DFT results

With DFT (r2SCAN), we obtain for double perovskite Sr2SmSbO6 an average vibrational frequency of the strontium atoms of 129 1/cm, an average vibrational frequency of the samarium atoms of 154 1/cm, an average vibrational frequency of the antimony atoms of 246 1/cm and an average vibrational frequency of the oxygen atoms of 396 1/cm.
Calculations on tetragonal Au1 F4 Rb1 in I4/mcm, #140 with DFT (r2SCAN) yield an average vibrational frequency of the rubidium atoms of 86 1/cm, an average vibrational frequency of the gold atoms of 137 1/cm and an average vibrational frequency of the fluorine atoms of 292 1/cm.
With DFT (r2SCAN), we obtain for monoclinic Ba1 O8 Ru2 in C2/m, #12 an average phonon wavenumber of 329 1/cm, a Debye temperature from the mean phonon frequency of 630 K, a width of the largest phonon bandgap of 413 1/cm, an energy of zero-point lattice vibrations of 61.1 meV/atom and a specific heat at constant volume at 298 K of 0.457 J/(g K).
With r²SCAN+U, we obtain for orthorhombic Co1 Cu1 Ga1 O4 in Imma, #74 an average phonon wavenumber of 364 1/cm, a Debye temperature from the mean phonon frequency of 699 K, a width of the largest phonon bandgap of 54 1/cm, an energy of zero-point lattice vibrations of 67.7 meV/atom and a specific heat at constant volume at 298 K of 0.520 J/(g K).
Calculations on Mn3Cr3O8 in C2/m with r²SCAN+U yield an average vibrational frequency of the manganese atoms of 232 1/cm, an average vibrational frequency of the chromium atoms of 314 1/cm and an average vibrational frequency of the oxygen atoms of 463 1/cm.
With r²SCAN+U, we obtain for ZnFeP2O7 in P-1 an average vibrational frequency of the zinc atoms of 164 1/cm, an average vibrational frequency of the iron atoms of 199 1/cm, an average vibrational frequency of the phosphorus atoms of 645 1/cm and an average vibrational frequency of the oxygen atoms of 521 1/cm.
With r²SCAN+rVV10, we obtain for AuSbTe in C2/c an average vibrational frequency of the gold atoms of 85 1/cm, an average vibrational frequency of the antimony atoms of 116 1/cm and an average vibrational frequency of the tellurium atoms of 109 1/cm.
Calculations on Zn4(P2S6)3 in C2/m with r²SCAN+rVV10 yield an average vibrational frequency of the zinc atoms of 144 1/cm, an average vibrational frequency of the phosphorus atoms of 406 1/cm and an average vibrational frequency of the sulfur atoms of 254 1/cm.
With r²SCAN+U, we obtain for tetragonal MoO2 an average phonon wavenumber of 371 1/cm, a Debye temperature from the mean phonon frequency of 711 K, a width of the largest phonon bandgap of 0 1/cm, an energy of zero-point lattice vibrations of 69.0 meV/atom and a specific heat at constant volume at 298 K of 0.443 J/(g K).
Calculations on TlSc2F7 in Cmmm with DFT (r2SCAN) yield an average vibrational frequency of the thallium atoms of 46 1/cm, an average vibrational frequency of the scandium atoms of 303 1/cm and an average vibrational frequency of the fluorine atoms of 275 1/cm.
Calculations on AgBiCu2F8 in I422 with DFT (r2SCAN) yield an average vibrational frequency of the silver atoms of 94 1/cm, an average vibrational frequency of the bismuth atoms of 108 1/cm, an average vibrational frequency of the copper atoms of 210 1/cm and an average vibrational frequency of the fluorine atoms of 266 1/cm.
With r²SCAN+rVV10, we obtain for CsAg4Cl7 in Immm an average vibrational frequency of the cesium atoms of 48 1/cm, an average vibrational frequency of the silver atoms of 94 1/cm and an average vibrational frequency of the chlorine atoms of 142 1/cm.
With r²SCAN+U, we obtain for orthorhombic O7 Sr1 V3 in Pnma, #62 an average vibrational frequency of the strontium atoms of 132 1/cm, an average vibrational frequency of the vanadium atoms of 364 1/cm and an average vibrational frequency of the oxygen atoms of 442 1/cm.
Calculations on tetragonal Ag1 Ba2 O4 Sc1 in P4/mmm, #123 with DFT (r2SCAN) yield an average vibrational frequency of the silver atoms of 120 1/cm, an average vibrational frequency of the barium atoms of 100 1/cm, an average vibrational frequency of the scandium atoms of 291 1/cm and an average vibrational frequency of the oxygen atoms of 347 1/cm.
Calculations on hexagonal Sb2Te in P-3m1, #164 with r²SCAN+rVV10 yield an average vibrational frequency of the antimony atoms of 97 1/cm and an average vibrational frequency of the tellurium atoms of 89 1/cm.
Calculations on monoclinic Ba1 Pb5 S6 in C2/m, #12 with r²SCAN+rVV10 yield an average vibrational frequency of the barium atoms of 92 1/cm, an average vibrational frequency of the lead atoms of 58 1/cm and an average vibrational frequency of the sulfur atoms of 167 1/cm.
Calculations on LaHf2F11 in Ibam with DFT (r2SCAN) yield an average vibrational frequency of the lanthanum atoms of 151 1/cm, an average vibrational frequency of the hafnium atoms of 181 1/cm and an average vibrational frequency of the fluorine atoms of 290 1/cm.
With DFT (r2SCAN), we obtain for CsCl-type ScCo an average vibrational frequency of the scandium atoms of 219 1/cm and an average vibrational frequency of the cobalt atoms of 168 1/cm.
Calculations on orthorhombic La1 P1 S1 in Pnma, #62 with DFT (r2SCAN) yield an average vibrational frequency of the lanthanum atoms of 121 1/cm, an average vibrational frequency of the phosphorus atoms of 219 1/cm and an average vibrational frequency of the sulfur atoms of 229 1/cm.
With DFT (r2SCAN), we obtain for tetragonal Al1 Ga1 S4 Zn1 in I-4, #82 an average vibrational frequency of the zinc atoms of 146 1/cm, an average vibrational frequency of the gallium atoms of 185 1/cm, an average vibrational frequency of the aluminum atoms of 332 1/cm and an average vibrational frequency of the sulfur atoms of 268 1/cm.
With r²SCAN+U, we obtain for orthorhombic F5 Fe1 Rb2 in Pnma, #62 an average vibrational frequency of the rubidium atoms of 85 1/cm, an average vibrational frequency of the iron atoms of 278 1/cm and an average vibrational frequency of the fluorine atoms of 259 1/cm.
Calculations on Ba2LaAlS5 in Cmc21 with r²SCAN+rVV10 yield an average vibrational frequency of the barium atoms of 89 1/cm, an average vibrational frequency of the lanthanum atoms of 115 1/cm, an average vibrational frequency of the aluminum atoms of 304 1/cm and an average vibrational frequency of the sulfur atoms of 214 1/cm.
With r²SCAN+U, we obtain for monoclinic Ca2 Mn1 O8 Ta2 in C2/c, #15 an average vibrational frequency of the calcium atoms of 236 1/cm, an average vibrational frequency of the manganese atoms of 165 1/cm, an average vibrational frequency of the tantalum atoms of 177 1/cm and an average vibrational frequency of the oxygen atoms of 437 1/cm.
With r²SCAN+rVV10, we obtain for triclinic AgCN4H4 in P-1, #2 an average vibrational frequency of the silver atoms of 81 1/cm, an average vibrational frequency of the carbon atoms of 827 1/cm, an average vibrational frequency of the nitrogen atoms of 620 1/cm and an average vibrational frequency of the hydrogen atoms of 1740 1/cm.
Calculations on Sr3Fe2O4Cl2 in I4/mmm with r²SCAN+U yield an average vibrational frequency of the strontium atoms of 131 1/cm, an average vibrational frequency of the iron atoms of 220 1/cm, an average vibrational frequency of the oxygen atoms of 352 1/cm and an average vibrational frequency of the chlorine atoms of 152 1/cm.
Calculations on cubic spinel ZnAl2S4 with DFT (r2SCAN) yield an average vibrational frequency of the zinc atoms of 151 1/cm, an average vibrational frequency of the aluminum atoms of 286 1/cm and an average vibrational frequency of the sulfur atoms of 279 1/cm.
Calculations on cubic ordered Ga0.875Al0.125Sb in F-43m, #216 with r²SCAN+rVV10 yield an average vibrational frequency of the gallium atoms of 164 1/cm, an average vibrational frequency of the aluminum atoms of 285 1/cm and an average vibrational frequency of the antimony atoms of 129 1/cm.
With DFT (r2SCAN), we obtain for rhombohedral Na1 S2 Tm1 in R-3m, #166 an average vibrational frequency of the sodium atoms of 155 1/cm, an average vibrational frequency of the thulium atoms of 108 1/cm and an average vibrational frequency of the sulfur atoms of 233 1/cm.
With DFT (r2SCAN), we obtain for BaAg2VS4 in I222 an average phonon wavenumber of 164 1/cm, a Debye temperature from the mean phonon frequency of 314 K, a width of the largest phonon bandgap of 49 1/cm, an energy of zero-point lattice vibrations of 30.5 meV/atom and a specific heat at constant volume at 298 K of 0.348 J/(g K).
With r²SCAN+rVV10, we obtain for orthorhombic Er1 I1 Se1 in Pmmn, #59 an average vibrational frequency of the erbium atoms of 102 1/cm, an average vibrational frequency of the selenium atoms of 145 1/cm and an average vibrational frequency of the iodine atoms of 79 1/cm.
With DFT (r2SCAN), we obtain for monoclinic Co1 Cr1 S3 in P21/m, #11 an average vibrational frequency of the cobalt atoms of 244 1/cm, an average vibrational frequency of the chromium atoms of 221 1/cm and an average vibrational frequency of the sulfur atoms of 281 1/cm.
With DFT (r2SCAN), we obtain for high-pressure orthorhombic FeP4 an average vibrational frequency of the iron atoms of 299 1/cm and an average vibrational frequency of the phosphorus atoms of 345 1/cm.